{"compound": "Sc₂CoNi₃", "space_group": "R3̄m", "method": "DFT-r2SCAN", "E_hull [meV atom⁻¹]": 44, "cohesive energy [eV per atom]": 4.85, "electronic density of states at the Fermi level N(EF) [per eV per atom]": 0.60, "γ_bare [mJ/(mol K²)]": 8.52, "theoretical density [g/cc]": 6.67}
{"compound": "RuPt", "space_group": "P4/mmm", "method": "PBEsol+DMFT", "Sommerfeld constant [mJ/(mol K²)]": 7.470}
{"compound": "CsTe", "space_group": "Pbam", "method": "DFT-r2SCAN", "frequency of the lowest Γ-point optical mode (negative values denote imaginary frequencies) [1/cm]": 26.20, "mean coefficient of linear thermal expansion at T = 300 K [×10⁻⁶ K⁻¹]": 39.44, "Grüneisen parameter at 300 K": 1.680, "heat capacity at constant pressure (300 K) [J/(mol K)]": 52.32, "standard entropy at 298.15 K [J/(mol K)]": 114.74}
{"compound": "SrTiTeO₆", "space_group": "P3̄1c", "method": "DFT-r2SCAN", "vibrational entropy at 50 K [J/(mol K)]": 13.5, "vibrational entropy at 100 K [J/(mol K)]": 45.9, "vibrational entropy at 200 K [J/(mol K)]": 112.5, "vibrational entropy at 298 K [J/(mol K)]": 171.9, "vibrational entropy at 600 K [J/(mol K)]": 304.2, "vibrational entropy at 1000 K [J/(mol K)]": 412.2}
{"compound": "L21 Pd₂HfAl", "method": "r²SCAN, harmonic", "high-to-low edge ratio of the lowest-lying vibrational band gap at the r2SCAN level (1 if no gap opens)": 1.54, "zero-point energy (r2SCAN) [meV atom⁻¹]": 24.9, "vibrational entropy S_vib at 298 K (r2SCAN) [J/(mol K)]": 162.8}
{"compound": "PuAmO₃", "space_group": "Pnma", "method": "r²SCAN+U", "E_hull [meV atom⁻¹]": 84, "electronic density of states at the Fermi level N(EF) [per eV per atom]": 0.34, "γ_bare [mJ/(mol K²)]": 4.00, "theoretical density [g/cc]": 11.4, "total DOS at the Fermi energy calculated with SOC [per eV per atom]": 0.81}
{"compound": "Ni₂PtGe", "space_group": "Cmcm", "method": "DFT-r2SCAN", "E_hull [meV atom⁻¹]": 74, "cohesive energy [eV per atom]": 4.93, "electronic density of states at the Fermi level N(EF) [per eV per atom]": 0.59, "γ_bare [mJ/(mol K²)]": 5.60, "theoretical density [g/cc]": 12.42, "formation energy with SOC [eV per atom]": -0.200}
{"compound": "Li3NbO3", "space_group": "Pmn21", "method": "PET-MAD, harmonic, on a structure that the potential relaxed and DFT didn't", "ω_upper/ω_lower of the lowest phonon gap (MLIP, 1 if none)": 1, "ZPE (MLIP) [meV atom⁻¹]": 75.3, "vibrational entropy at 298 K by a learned potential [J/(mol K)]": 99.4}
{"compound": "Ni3Al4", "method": "DFT-r2SCAN", "volume change relative to the constituent elements [%]": -4.88, "formation enthalpy ΔHf [kJ/mol]": -441.7, "decomposition energy (compound minus competing phases) [kJ/mol]": -1.75}
{"compound": "ZrMoC₂", "space_group": "R3̄m", "method": "DFT-r2SCAN", "E_hull [meV atom⁻¹]": 103, "cohesive energy [eV per atom]": 7.12, "electronic density of states at the Fermi level N(EF) [per eV per atom]": 0.31, "γ_bare [mJ/(mol K²)]": 2.92, "theoretical density [g/cc]": 7.62}
{"compound": "SrLaNi₂Sn₄", "space_group": "Amm2", "method": "DFT-r2SCAN", "E_hull [meV atom⁻¹]": 0.0, "cohesive energy [eV per atom]": 4.12, "electronic density of states at the Fermi level N(EF) [per eV per atom]": 0.44, "γ_bare [mJ/(mol K²)]": 8.24, "theoretical density [g/cc]": 7.10, "formation energy with SOC [eV per atom]": -0.610}
{"compound": "AgTe₅", "space_group": "Cmcm", "method": "a learned potential, harmonic, at constant volume, without any electrons' part, on a structure that the potential relaxed and DFT didn't", "harmonic heat capacity at 298 K by a learned potential [J/(mol K)]": 147.6}
{"compound": "NaPdPS₄", "space_group": "I4/mcm", "method": "DFT-r2SCAN", "vibrational entropy at 50 K [J/(mol K)]": 28.0, "vibrational entropy at 100 K [J/(mol K)]": 74.2, "vibrational entropy at 200 K [J/(mol K)]": 151.9, "vibrational entropy at 298 K [J/(mol K)]": 208.6, "vibrational entropy at 600 K [J/(mol K)]": 321.3, "vibrational entropy at 1000 K [J/(mol K)]": 408.1}
{"compound": "SrGa₂H₂", "space_group": "P3̄m1", "method": "PET-OMAD-S (machine-learned potential)", "frequency of the lowest Γ-point optical mode (negative values denote imaginary frequencies) [1/cm]": 101.1, "mean coefficient of linear thermal expansion at T = 300 K [×10⁻⁶ K⁻¹]": 20.85, "Grüneisen parameter at 300 K": 1.403, "heat capacity at constant pressure (300 K) [J/(mol K)]": 88.75, "standard entropy at 298.15 K [J/(mol K)]": 124.50}
{"compound": "Hf₆VZn₅", "space_group": "Cmmm", "method": "PBEsol+DMFT", "Sommerfeld constant [mJ/(mol K²)]": 34.72}
{"compound": "Al2Sn(BO3)2F2", "space_group": "I41/amd", "method": "DFT-r2SCAN", "vibrational entropy at 50 K [J/(mol K)]": 12, "vibrational entropy at 100 K [J/(mol K)]": 42, "vibrational entropy at 200 K [J/(mol K)]": 117, "vibrational entropy at 298 K [J/(mol K)]": 187, "vibrational entropy at 600 K [J/(mol K)]": 358, "vibrational entropy at 1000 K [J/(mol K)]": 506}
{"compound": "Sr₂Zn₄SnSi₃", "space_group": "P4̄m2", "method": "DFT-r2SCAN", "E_hull [meV atom⁻¹]": 50, "cohesive energy [eV per atom]": 3.00, "electronic density of states at the Fermi level N(EF) [per eV per atom]": 0.16, "γ_bare [mJ/(mol K²)]": 3.7, "theoretical density [g/cc]": 5.23, "formation energy with SOC [eV per atom]": -0.328}
{"compound": "hafnium nitride (HfN)", "space_group": "P6₃/mmc", "method": "DFT-r2SCAN", "E_hull [meV atom⁻¹]": 52, "cohesive energy [eV per atom]": 7.44, "electronic density of states at the Fermi level N(EF) [per eV per atom]": 0.22, "γ_bare [mJ/(mol K²)]": 1.04, "theoretical density [g/cc]": 13.76, "formation energy with SOC [eV per atom]": -1.862, "measured": "HfN (B1, Fm-3m): Sommerfeld coefficient = 2.72 mJ/(mol K²) (low-temperature specific heat), formation enthalpy = -88.2 kcal/mol (298 K); HfN (NaCl type, Fm-3m): cohesive energy = 7.99 eV per atom, density = 13.936 g/cm³ (powder, 302 K, X-ray diffraction)"}
{"compound": "CaCuAu4", "space_group": "C2/m", "method": "DFT-r2SCAN", "E_hull [meV atom⁻¹]": 58, "cohesive energy [eV per atom]": 3.66, "electronic density of states at the Fermi level N(EF) [per eV per atom]": 0.25, "γ_bare [mJ/(mol K²)]": 3.54, "theoretical density [g/cc]": 13.13, "formation energy with SOC [eV per atom]": -0.377}
{"compound": "ScZrBi", "space_group": "P4/nmm", "method": "DFT-r2SCAN", "E_hull [meV atom⁻¹]": 4, "cohesive energy [eV per atom]": 4.58, "electronic density of states at the Fermi level N(EF) [per eV per atom]": 0.87, "γ_bare [mJ/(mol K²)]": 6.15, "theoretical density [g/cc]": 7.82, "formation energy with SOC [eV per atom]": -0.550}
{"compound": "Mg₂NbCo₅B₂", "space_group": "P4/mbm", "method": "DFT-r2SCAN", "E_hull [meV atom⁻¹]": 138, "cohesive energy [eV per atom]": 4.70, "electronic density of states at the Fermi level N(EF) [per eV per atom]": 0.30, "γ_bare [mJ/(mol K²)]": 7.0, "theoretical density [g/cc]": 6.81}
{"compound": "NbPdGa", "space_group": "I4mm", "method": "PBEsol+DMFT", "Sommerfeld constant [mJ/(mol K²)]": 2.988}
{"compound": "LaScSn₆", "space_group": "P4/mmm", "method": "DFT-r2SCAN", "E_hull [meV atom⁻¹]": 69, "cohesive energy [eV per atom]": 3.83, "electronic density of states at the Fermi level N(EF) [per eV per atom]": 0.59, "γ_bare [mJ/(mol K²)]": 11.04, "theoretical density [g/cc]": 7.16, "formation energy with SOC [eV per atom]": -0.388}
{"compound": "MgScO(BO3)", "space_group": "Pnma", "method": "DFT-r2SCAN", "isochoric molar heat capacity at 50 K [J/(mol K)]": 8.4, "isochoric molar heat capacity at 100 K [J/(mol K)]": 36.4, "isochoric molar heat capacity at 200 K [J/(mol K)]": 85.4, "isochoric molar heat capacity at 298 K [J/(mol K)]": 114.1, "isochoric molar heat capacity at 600 K [J/(mol K)]": 151.2, "isochoric molar heat capacity at 1000 K [J/(mol K)]": 165.2}